tetragonal Pd4YSi2 (P4_2/mnm, no. 136)
functional: DFT-r2SCAN
Y 4d partial density of states at the Fermi level per eV per Y atom: 0.62
Pd 4d partial density of states at the Fermi level per eV per Pd atom: 0.28
Si 3p partial density of states at the Fermi level per eV per Si atom: 0.48

monoclinic Ta2TeSe2 (C2/m, no. 12)
functional: r²SCAN+rVV10
Ta 5d partial density of states at the Fermi level per eV per Ta atom: 0.61
Te 5s partial density of states at the Fermi level per eV per Te atom: 0.010
Te 5p partial density of states at the Fermi level per eV per Te atom: 0.34
Se 4p partial density of states at the Fermi level per eV per Se atom: 0.15

trigonal SnRh3Hf2 (P-3m1, no. 164)
functional: DFT-r2SCAN
Hf 5d partial density of states at the Fermi level per eV per Hf atom: 0.41
Rh 4d partial density of states at the Fermi level per eV per Rh atom: 0.61
Sn 5s partial density of states at the Fermi level per eV per Sn atom: 0.030
Sn 5p partial density of states at the Fermi level per eV per Sn atom: 0.42

tetragonal Sr2Ge2Bi (P4/mbm, no. 127)
functional: r²SCAN+rVV10
Sr 4d partial density of states at the Fermi level per eV per Sr atom: 0.17
Ge 4s partial density of states at the Fermi level per eV per Ge atom: 0.024
Ge 4p partial density of states at the Fermi level per eV per Ge atom: 0.28
Bi 6s partial density of states at the Fermi level per eV per Bi atom: 0.037
Bi 6p partial density of states at the Fermi level per eV per Bi atom: 0.19

Sr5Zn2In (I4/mcm)
functional: DFT-r2SCAN
Sr 4d partial density of states at the Fermi level per eV per Sr atom: 0.58
Zn 3d partial density of states at the Fermi level per eV per Zn atom: 0.005
In 5s partial density of states at the Fermi level per eV per In atom: 0.010
In 5p partial density of states at the Fermi level per eV per In atom: 0.61

tetragonal Zn5Ag2Ni (I4/mmm, no. 139)
functional: DFT-r2SCAN
Ni 3d partial density of states at the Fermi level per eV per Ni atom: 0.56
Ag 4d partial density of states at the Fermi level per eV per Ag atom: 0.035
Zn 3d partial density of states at the Fermi level per eV per Zn atom: 0.006

La6Ag3Au (P21/m)
functional: DFT-r2SCAN
La 5d partial density of states at the Fermi level per eV per La atom: 1.04
La 4f partial density of states at the Fermi level per eV per La atom: 0.12
Ag 4d partial density of states at the Fermi level per eV per Ag atom: 0.060
Au 5d partial density of states at the Fermi level per eV per Au atom: 0.072

orthorhombic Ir5Fe3 (Cmmm, no. 65)
functional: DFT-r2SCAN
Fe 3d partial density of states at the Fermi level per eV per Fe atom: 0.47
Ir 5d partial density of states at the Fermi level per eV per Ir atom: 0.88